DFT results

According to DFT-PBEsol, Sr2CaPbTe4 (space group P2/m) has a cell volume of 274.5 Å³ and a number of atoms in the cell of 8.